DFT results

- melilite-type La2Be2GeO7: r²SCAN highest phonon frequency 996 cm-1, highest longitudinal phonon frequency at gamma 992 cm-1, mean phonon frequency 417 cm-1, Debye temperature of the mean phonon frequency 800 K, widest phonon gap 62 cm-1, zero point energy 77.6 meV/atom
- Na2HgMnCl6 [R3]: r²SCAN magnetic moment 0.50 μB/atom
- CsMgCuSe2 [Cmme]: r²SCAN electron effective mass 0.40 m_e
- Sb4Se3 [R-3m]: r²SCAN+SOC (remark: The undoped crystal's own electrons and holes change the coefficient by 10 μV/K or more up to 10²⁰ per cm³ at 300 K, up to 10²⁰ at 600 K and up to 10²⁰ at 900 K, and the second set's often at heavier doping and lower temperature too. Those values, of which some even have their sign reversed, hang on the overlap, and on giving electrons and holes the same relaxation time. r2SCAN can close a real gap. HSE06 gives these bands no gap) undoped carriers of each sign (300 K) 1.3e+20 per cm³, undoped carriers of each sign (600 K) 1.5e+20 per cm³, undoped carriers of each sign (900 K) 1.9e+20 per cm³
- Ca2CuAlO5 [Ima2]: r²SCAN mean phonon frequency 359 cm-1, Debye temperature of the mean phonon frequency 688 K, widest phonon gap 98 cm-1, zero point energy 66.7 meV/atom, isochoric specific heat at 298 K 0.688 J/(g K)
- Eu(SO4)F [Pnma]: r²SCAN electrons per atom (filled shells, Eu 5d) 1.1, band centre from the valence band top (filled shells, Eu 5d) -3.78 eV, electrons per atom (filled shells, Eu 4f) 6.1, band centre from the valence band top (filled shells, Eu 4f) -0.90 eV, electrons per atom (filled shells, S 3p) 1.2, band centre from the valence band top (filled shells, S 3p) -6.15 eV
- ZrNb3AlN5 [Imm2], fixed ZrNb3CrN5 cell: r²SCAN density of states within about 0.2 eV of the Fermi level 0.430 states/eV per atom
- ζ′-Au5Sn: r²SCAN vibrational free energy (50 K) 10 meV/atom, vibrational free energy (100 K) -1 meV/atom, vibrational free energy (200 K) -39 meV/atom, vibrational free energy (298 K) -90 meV/atom, vibrational free energy (600 K) -291 meV/atom, vibrational free energy (1000 K) -617 meV/atom
- Cs2MnSiSe4 [Fddd]: r²SCAN+rVV10 Curie Weiss temperature -46 K
- BiRhRuO6 [Cc]: r²SCAN formation energy -1.09 eV/atom
- Ta2NbCN2 [Pm]: PBEsol volume 11.5 Å³/atom
- SnP2S6 [R3]: r²SCAN+rVV10 formation energy -0.37 eV/atom
- wurtzite BeO, vacancy-assisted diffusion of substitutional N on O sites, -1 charge state: r²SCAN (remark: At the highest saddle the closed shell isn't the lowest electronic state; this method missed its lab check) migration barrier (within the (0 0 1) plane) 5.31 eV
- Sr2CaBN3 [P4/mmm], CB electrons: r²SCAN+SOC highest power factor over relaxation time (300 K) 2.6 ×10¹⁰ W/(m K² s), highest power factor over relaxation time (600 K) 15 ×10¹⁰ W/(m K² s), highest power factor over relaxation time (900 K) 45 ×10¹⁰ W/(m K² s)
- Bi3ScS6 [R-3], Sr atom occupying a Bi lattice site: r²SCAN, against HSE06's band edges defect's donor level, below the conduction-band bottom 1.87 eV, defect's acceptor level, above the valence-band top 0.57 eV, defect's deepest level, from the nearer band edge 0.57 eV
- La3TiAs5 [P63/mcm], hole-type charge carriers: HSE06+SOC Seebeck coefficient at 900 K (doping 1e+18 per cm³) 24 μV/K, Seebeck coefficient at 900 K (doping 1e+19 per cm³) 24 μV/K, Seebeck coefficient at 900 K (doping 1e+20 per cm³) 23 μV/K, Seebeck coefficient at 900 K (doping 1e+21 per cm³) 18 μV/K
- VMoZn4 [F-43m]: r²SCAN colour CIELAB (L*) 81, colour CIELAB (a*) -4, colour CIELAB (b*) 1, colour CIELAB (C*) 4
- Pd15Cu4Au [P4/mmm]: r²SCAN magnetic moment 0.00 μB/atom
- Mg2Ir2Zn [P4/mbm]: r²SCAN states at the Fermi level 0.50 per eV per atom
- La2ScHfAs4 [P2/m]: r²SCAN states at Fermi level with spin-orbit coupling 0.24 per eV per atom
- GaSiO3 [P-31m], CB electrons: HSE06+SOC Seebeck coefficient at 600 K (doping 1e+18 per cm³) -478 μV/K, Seebeck coefficient at 600 K (doping 1e+19 per cm³) -284 μV/K, Seebeck coefficient at 600 K (doping 1e+20 per cm³) -130 μV/K, Seebeck coefficient at 600 K (doping 1e+21 per cm³) -96 μV/K
- Ni5Ir [Amm2]: r²SCAN plasma frequency 4.89 eV, rms Fermi velocity 2.94 ×10⁵ m/s, resistivity times mean free path 8.06 ×10⁻¹⁶ Ω m², lowest plasma frequency 4.21 eV, highest plasma frequency 5.99 eV, resistivity times mean free path along best axis 5.18 ×10⁻¹⁶ Ω m²
- VCuSi [Pnma]: r²SCAN mean Bader basin volume (V) 10.7 Å³, mean Bader basin volume (Cu) 12.4 Å³, mean Bader basin volume (Si) 15.0 Å³
- In2Ga4AlSb7 [Imm2], neutral Sb-on-In antisite defect, 28-site supercell: r²SCAN mean outward shift of the defect site's first shell of neighbours 0.142 Å, largest shift of a host atom 0.218 Å